Calculated properties

r2SCAN gives MnCaTe2 (P3m1, trigonal) a magnetic moment of 0.00 μB per formula unit.